Task: estimate the PET-MAD-S 1.6 (machine-learned potential) result for a neutral Y vacancy in YIn3N4 (Pm-3m) (32-atom cell, from the pure elements).
Answer: ΔE_f 10.30 eV

Q: What does PET-OMat-S (machine-learned potential) give for neutral N in an interstitial position in YAg₂Si₂ (I4/mmm) (relative to the pure elements, supercell of 25 atoms)?
A: The ΔE_f is 0.34 eV.

Task: estimate the r2SCAN result for a neutral vacant K site in K₂AgCuF₆ (I4/mmm) (relative to the pure elements, supercell of 30 atoms).
Answer: ΔE_f 4.97 eV

Task: estimate the PBEsol result for a neutral N antisite on the Ga site (site 2 of 3) in InGa₅Al₂N₈ (C222) (relative to the pure elements, supercell of 32 atoms).
Answer: ΔE_f 6.67 eV